We ran HSE06 on the complex formed by strontium on the hafnium site and a fluorine interstitial defect in monoclinic HfO2 in P21/c, #14 (remark: Sr_Hf–F_i can rearrange into a lower defect; F_i can rearrange into a lower defect) and found that its binding energy (positive if they attract) (Sr_Hf(-2) + F_i(-1) → Sr_Hf–F_i(-3)) is 0.36 eV.
We ran HSE06 on Ge on Al's site next to Zn on Al's site in alpha-Al2O3 in R-3c (remark: some electrons of Ge_Al–Zn_Al(-4) may be the host's own; Ge_Al–Zn_Al(-4) may not be converged; some electrons of Ge_Al(-3) may be the host's own) and found that its binding energy (positive if they attract) (Fermi level at the conduction band's bottom) is -0.94 eV.